First-principles data

[rev-vdW-DF2] orthorhombic CdHSI (No. 31): total magnetic moment per formula unit = 0.00 μB
[MS0] C15 TaCo2 (Fd-3m): total magnetic moment per formula unit = 2.68 μB
[DFT (PBEsol)] orthorhombic RuRhCo₂ (No. 65) (remark: another spin order may be lower): total magnetic moment per formula unit = 1.91 μB
[DFT-LDA] orthorhombic CdIrO₃ (No. 63): total magnetic moment per formula unit = 0.00 μB